## Sn$_{2}$CO$_{6}$ (space group C222)
GGA-PBEsol results
unit-cell volume (Z = 2): 295.0 Å³

## A15 Cr$_{3}$Ga (space group Pm-3n)
OFR2 results
unit cell volume: 93.60 Å³
number of atoms in the cell: 8
volume per atom: 11.70 Å³

## MgAc2O4 (space group I4/mmm)
SevenNet-0 (machine-learned potential) results
unit-cell volume (Z = 2): 210.1 Å³

## B-type Y$_{2}$O$_{3}$
GGA-PBEsol results
unit cell volume (Z = 6): 404.4 Å³
volume per atom: 13.48 Å³

## HfTe (space group P-6m2)
r²SCAN results
unit cell volume (Z = 1): 47.04 Å³

## TiWO$_{4}$ (space group C2/m)
r²SCAN results
unit cell volume: 296.2 Å³
number of formula units Z: 4

## BaCu$_{2}$CdF$_{8}$ (space group I422)
r2SCAN+U results
unit-cell volume: 338.6 Å³
number of atoms in the cell: 24
volume per atom: 14.11 Å³

## Mg$_{3}$B$_{2}$N$_{4}$ (space group I-4)
r²SCAN results
unit cell volume: 459.0 Å³
number of atoms in the cell: 36
volume per atom: 12.75 Å³

## Si$_{2}$Ge$_{3}$C (space group Imm2)
LDA results
volume of the conventional unit cell: 206.0 Å³
number of formula units Z: 2

## Mg3HgSe4 (space group Cmmm)
SevenNet-0 (machine-learned potential) results
conventional cell volume: 352.2 Å³
number of atoms in the cell: 16
volume per atom: 22.01 Å³

## Ca$_{2}$Pd$_{4}$SiGeP$_{2}$ (space group Amm2)
BEEF-vdW results
cell volume V: 359.3 Å³
number of formula units Z: 2

## 2H-WSe$_{2}$
rev-vdW-DF2 results
cell volume V: 125.8 Å³
number of formula units Z: 2